Task: estimate the r²SCAN+rVV10 result for orthorhombic Hg$_{2}$Zn$_{3}$(CN)$_{4}$Cl$_{2}$ in C222.
Answer: cell volume V 865.5 Å³ and number of formula units Z 2

Q: What does HSEsol give for tetragonal LaFe$_{2}$Ge$_{2}$ in I4/mmm?
A: The volume of the conventional unit cell (10 atoms) is 165.2 Å³.

Task: estimate the DFT-LDA result for monoclinic PbCdSe$_{2}$ in Cm (remark: doubtful).
Answer: cell volume 199.8 Å³ and number of formula units Z 2

Q: What does DFT (PBEsol) give for tetragonal Ti$_{2}$TaSb in P4/mmm?
A: The volume of the conventional unit cell is 70.09 Å³ and the number of atoms in the cell is 4.